{"compound": "YGaCl6", "space_group": "R-3", "method": "SevenNet-0 (machine-learned potential)", "G_Hill [GPa]": 15.81, "VRH-averaged elastic modulus E [GPa]": 37.08, "C11 [GPa]": 34.69, "C12 [GPa]": 0.56, "C13 [GPa]": 15.13, "C33 [GPa]": 51.61}
{"compound": "tetragonal ZrO2(001)/cubic ScNiSb(110), lattice match 2", "method": "r2SCAN+rVV10 with HSE06 band edges", "valence-band offset (ZrO2 minus ScNiSb) [eV]": -4.58, "conduction-band offset (ZrO2 minus ScNiSb) [eV]": 0.756}
{"compound": "CdCu2GeS2Se2", "space_group": "No. 5", "system": "fluorine substituting for sulfur, at the chemical potential limit most favorable to the defect", "method": "r2SCAN with HSE06 band edges", "defect formation enthalpy with the Fermi energy at midgap [eV]": 1.17}
{"compound": "V8Ga2C3N3", "space_group": "P-3m1", "method": "DFT-r2SCAN", "DOS at the Fermi level [per eV per atom]": 0.47}